With DFT-r2SCAN, we obtain for Na5Y4Si4O16F (I-4) (at 300 K) a lattice thermal conductivity κ_L of an individual 100 nm crystallite along the a axis of 1.5 W m-1 K-1, a lattice contribution to the thermal conductivity along b within one grain of size 100 nm of 1.5 W m-1 K-1 and an intragrain lattice thermal conductivity along c for a grain size of 100 nm of 1.8 W m-1 K-1.
With DFT-r2SCAN, we obtain for triclinic Ca2WN3 (#2) (T = 300 K) a lattice thermal conductivity κ_L of an individual 100 nm crystallite along the a axis of 2.1 W m-1 K-1, a lattice contribution to the thermal conductivity along b within one grain of size 100 nm of 2.6 W m-1 K-1 and an intragrain lattice thermal conductivity along c for a grain size of 100 nm of 2.4 W m-1 K-1.
With DFT-r2SCAN, we obtain for La2CuN2F2 (I4/mmm) (at 300 K) (remark: metallic, and in good metals electrons carry most of the heat; the lattice part leaves out scattering by electrons, so may be too high) a lattice thermal conductivity κ_L of an individual 100 nm crystallite along the a axis of 4.9 W m-1 K-1, a lattice contribution to the thermal conductivity along b within one grain of size 100 nm of 4.9 W m-1 K-1 and an intragrain lattice thermal conductivity along c for a grain size of 100 nm of 2.4 W m-1 K-1.
With r2SCAN+rVV10, we obtain for o'-P2O5 (#62) (T = 600 K) a lattice thermal conductivity κ_L of an individual 100 nm crystallite along the a axis of 1.8 W m-1 K-1, a lattice contribution to the thermal conductivity along b within one grain of size 100 nm of 6.4 W m-1 K-1 and an intragrain lattice thermal conductivity along c for a grain size of 100 nm of 2.6 W m-1 K-1.
With DFT-r2SCAN, we obtain for Cu2ZnSiS4 (Pc) (at 300 K) a lattice thermal conductivity κ_L of an individual 100 nm crystallite along the a axis of 2.7 W m-1 K-1, a lattice contribution to the thermal conductivity along b within one grain of size 100 nm of 2.1 W m-1 K-1 and an intragrain lattice thermal conductivity along c for a grain size of 100 nm of 2.5 W m-1 K-1.
Calculations on tetragonal Ca3Cu2O4Cl2 (#139) (T = 300 K) with DFT-r2SCAN yield a lattice thermal conductivity κ_L of an individual 100 nm crystallite along the a axis of 4.3 W m-1 K-1, a lattice contribution to the thermal conductivity along b within one grain of size 100 nm of 4.3 W m-1 K-1 and an intragrain lattice thermal conductivity along c for a grain size of 100 nm of 1.1 W m-1 K-1.
With r2SCAN+rVV10, we obtain for artroeite (PbAl(OH)2F3) (T = 300 K) a lattice thermal conductivity κ_L of an individual 100 nm crystallite along the a axis of 2.3 W m-1 K-1, a lattice contribution to the thermal conductivity along b within one grain of size 100 nm of 1.5 W m-1 K-1 and an intragrain lattice thermal conductivity along c for a grain size of 100 nm of 2.1 W m-1 K-1.
Calculations on BiGaTe (Pm) (at 300 K) with r2SCAN+rVV10 yield a lattice thermal conductivity κ_L of an individual 100 nm crystallite along the a axis of 1.3 W m-1 K-1, a lattice contribution to the thermal conductivity along b within one grain of size 100 nm of 3.4 W m-1 K-1 and an intragrain lattice thermal conductivity along c for a grain size of 100 nm of 0.53 W m-1 K-1.
With r2SCAN+rVV10, we obtain for ZnGaSnSb3 (Imm2) (at 300 K) a lattice thermal conductivity κ_L of an individual 100 nm crystallite along the a axis of 6.5 W m-1 K-1, a lattice contribution to the thermal conductivity along b within one grain of size 100 nm of 6.3 W m-1 K-1 and an intragrain lattice thermal conductivity along c for a grain size of 100 nm of 3.5 W m-1 K-1.
Calculations on Ca2InVO6 (P21/c) (at 300 K) with DFT-r2SCAN yield a lattice thermal conductivity κ_L of an individual 100 nm crystallite along the a axis of 2.8 W m-1 K-1, a lattice contribution to the thermal conductivity along b within one grain of size 100 nm of 2.7 W m-1 K-1 and an intragrain lattice thermal conductivity along c for a grain size of 100 nm of 2.9 W m-1 K-1.
With DFT-r2SCAN, we obtain for monoclinic TaNbO2N2 (#12) (T = 600 K) a lattice thermal conductivity κ_L of an individual 100 nm crystallite along the a axis of 2.6 W m-1 K-1, a lattice contribution to the thermal conductivity along b within one grain of size 100 nm of 4.8 W m-1 K-1 and an intragrain lattice thermal conductivity along c for a grain size of 100 nm of 2.4 W m-1 K-1.
Calculations on monoclinic BaTeO4 (#14) (T = 300 K) with DFT-r2SCAN yield a lattice thermal conductivity κ_L of an individual 100 nm crystallite along the a axis of 1.4 W m-1 K-1, a lattice contribution to the thermal conductivity along b within one grain of size 100 nm of 2.3 W m-1 K-1 and an intragrain lattice thermal conductivity along c for a grain size of 100 nm of 1.1 W m-1 K-1.
Calculations on MgAlON (Pca21) (at 300 K) with DFT-r2SCAN yield a lattice thermal conductivity κ_L of an individual 100 nm crystallite along the a axis of 32 W m-1 K-1, a lattice contribution to the thermal conductivity along b within one grain of size 100 nm of 27 W m-1 K-1 and an intragrain lattice thermal conductivity along c for a grain size of 100 nm of 39 W m-1 K-1.
With DFT-r2SCAN, we obtain for tetragonal Ta2Co2AlSb (#122) (T = 300 K) a lattice thermal conductivity κ_L of an individual 100 nm crystallite along the a axis of 9.2 W m-1 K-1, a lattice contribution to the thermal conductivity along b within one grain of size 100 nm of 9.2 W m-1 K-1 and an intragrain lattice thermal conductivity along c for a grain size of 100 nm of 7.0 W m-1 K-1.
Calculations on orthorhombic BaMn2O3 (#71) (T = 300 K) with r2SCAN+U yield a lattice thermal conductivity κ_L of an individual 100 nm crystallite along the a axis of 3.4 W m-1 K-1, a lattice contribution to the thermal conductivity along b within one grain of size 100 nm of 4.0 W m-1 K-1 and an intragrain lattice thermal conductivity along c for a grain size of 100 nm of 2.7 W m-1 K-1.
Calculations on rhombohedral ZnSn(BO3)2 (#148) (T = 600 K) with DFT-r2SCAN yield a lattice thermal conductivity κ_L of an individual 100 nm crystallite along the a axis of 4.4 W m-1 K-1, a lattice contribution to the thermal conductivity along b within one grain of size 100 nm of 4.4 W m-1 K-1 and an intragrain lattice thermal conductivity along c for a grain size of 100 nm of 3.0 W m-1 K-1.
With DFT-r2SCAN, we obtain for monoclinic CaScAlSiO6 (#5) (T = 600 K) a lattice thermal conductivity κ_L of an individual 100 nm crystallite along the a axis of 2.5 W m-1 K-1, a lattice contribution to the thermal conductivity along b within one grain of size 100 nm of 2.5 W m-1 K-1 and an intragrain lattice thermal conductivity along c for a grain size of 100 nm of 3.8 W m-1 K-1.